Computed values

r2SCAN with spin-orbit coupling, self-consistent predicts that FeIr3 [Pm-3m, No. 221] has a K (self-consistent r2SCAN+SOC) of -22.58 MJ/m³ and a magnetocrystalline anisotropy energy (MAE) per magnetic atom from self-consistent r²SCAN calculations of -7.768 meV.